- BaAg2SnSeS3 (space group P1, no. 1): r2SCAN and r2SCAN+rVV10 static dielectric constant ε_0 12
- K2SiS4 (space group C2/m): r2SCAN+rVV10 shifted to the HSE06 gap RI (long-wavelength limit) 2.00, ε_inf 4.00, real refractive index (589 nm) 2.07, optical birefringence (λ → ∞) 0.282, Δn at 589 nm 0.332, reciprocal dispersive power 19
- SnSi3 (space group P-3m1, no. 164), 6 GPa: TASK theoretical energy band gap 0.2 eV
- Fr4Pa3Si4O17 (space group C2/m, no. 12): r2SCAN Pa 6d orbital occupancy per atom 1.6, occupied Pa 6d band centre relative to E_F -6.43 eV, Pa 5f orbital occupancy per atom 1.5, occupied Pa 5f band centre relative to E_F -4.27 eV, Si 3p orbital occupancy per atom 0.9, occupied Si 3p band centre relative to E_F -7.51 eV
- Bi5Se8 (space group F-43m, no. 216), (001) slab, film thickness 6.0 Å: HSE06 workfunction 5.2 eV
- sodium tetrathioarsenate (Na3AsS4) (space group Pmn21, no. 31): HSE06 (remark: doubtful: two programs disagree under PBEsol) real refractive index (193 nm) 2.042
- double perovskite Ba2MgMoO6, N atom occupying an O lattice site: DD-RSH-CAM (remark: further charges may be stable) ε(3+/2+) − E_v 1.53 eV, E_c − ε(3+/2+) 2.96 eV, ε(2+/-) − E_v 2.35 eV, E_c − ε(2+/-) 2.14 eV
- AuSc4Se2S (space group P2/m, no. 10): r2SCAN ε″ (interband, 0.5 eV) 42, ε″ (interband, 0.75 eV) 32, ε″ (interband, 1 eV) 21, ε″ (interband, 1.25 eV) 17, ε″ (interband, 1.5 eV) 15, ε″ (interband, 2 eV) 11
- Mg2PbS3 (space group P-3m1, no. 164): r2SCAN E_f -1.3 eV atom⁻¹
- clinopyroxene NaGe2VO6, evaluated at temperature T = 600 K: r2SCAN+U frequency at which the normalised accumulated lattice thermal conductivity for 100 nm crystallites reaches 50% 81 1/cm, frequency at which the normalised accumulated lattice thermal conductivity for 100 nm crystallites reaches 90% 265 1/cm
- Ca3Rh2Bi4 (space group C2/m, no. 12): r2SCAN+rVV10 Rh 4d orbital occupancy per atom 8.6, occupied Rh 4d band centre relative to E_F -2.27 eV, Bi 6s orbital occupancy per atom 1.8, occupied Bi 6s band centre relative to E_F -11.26 eV, Bi 6p orbital occupancy per atom 3.9, occupied Bi 6p band centre relative to E_F -2.93 eV
- BaSb (space group P-6m2, no. 187): r2SCAN+rVV10 electron mass m* in the basal (ab) plane 1.2 m0, electron effective mass along [001] 0.052 m0
- Ca6ON2F3 (space group C2/m, no. 12): r2SCAN (remark: has imaginary modes; may be too low, without LO-TO splitting) maximum phonon frequency 531 1/cm
- Pd2As (space group Cmc21, no. 36), -1.2% equibiaxial strain in (001): PBEsol density of electronic states g(E) within roughly 0.4 eV on either side of the Fermi level 0.356 states/eV per atom, E(ε) − E(0) 2.357 meV per atom, mean biaxial stress (tension positive) -2.115 GPa
- Cs2ScAlTe4 (space group C2, no. 5), +1% equibiaxial strain in (001): PBEsol lowest q = 0 optical phonon frequency ν_opt (minus sign if imaginary) 24.44 1/cm, ⟨ε_∞⟩ 4.977, directionally averaged long-wavelength refractive index 2.231
- MgTcBr6 (space group P-31m, no. 162): r2SCAN+rVV10 electron mass m* in the basal (ab) plane 7.6 m0, electron effective mass along [001] 6.6 m0